DFT results

With r2SCAN, we obtain for tetragonal NiIn3 [P42/mnm] a conventional cell volume of 338.4 Å³ and a number of atoms in the cell of 16.
Calculations on tetragonal SrSnPb2 [P4/mmm] with PBE+D3(BJ) yield a unit cell volume (4 atoms) of 122.1 Å³.
With r2SCAN, we obtain for rhombohedral KLaS2 [R-3m] a unit cell volume (hexagonal axes) of 349.6 Å³ and a number of formula units Z of 3.
With rev-vdW-DF2, we obtain for triclinic SrH2S4 [P-1] a cell volume V (Z = 1) of 141.0 Å³ and a volume per atom of 20.14 Å³.
With r2SCAN, we obtain for rhombohedral Hf2Al4Si2C7 [R-3m] a unit cell volume (hexagonal axes, 45 atoms) of 514.8 Å³ and a volume per atom of 11.44 Å³.
Calculations on tetragonal Li2MgGeS4 [I-4] with r2SCAN yield a cell volume of 334.6 Å³ and a number of atoms in the cell of 16.
With PBEsol, we obtain for rhombohedral BaSrAsI [R3m] a conventional cell volume (hexagonal axes) of 451.7 Å³ and a number of formula units Z of 3.
With HSE06, we obtain for tetragonal BaZrAg [P4/nmm] a unit cell volume (Z = 2) of 190.6 Å³ and a volume per atom of 31.77 Å³.
Calculations on monoclinic TiSnSi2O8 [C2] with PBEsol (remark: doubtful: the cells may differ in a second way, such as a distortion that only some of them made, so their differences needn't come from the stated change) yield a unit-cell volume (24 atoms) of 450.7 Å³.
With PET-MAD-S 1.6 (machine-learned potential), we obtain for MgTi5 [P-6m2] a unit cell volume (6 atoms) of 108.7 Å³.
Calculations on hexagonal Nb2BAs [P63/mmc] with PBE yield a volume of the unit cell of 119.7 Å³, a number of atoms in the cell of 8 and a volume per atom of 14.96 Å³.
Calculations on orthorhombic Be8HfTi3 [Fmmm] with PBEsol+SOC yield a unit cell volume of 556.1 Å³ and a number of formula units Z of 4.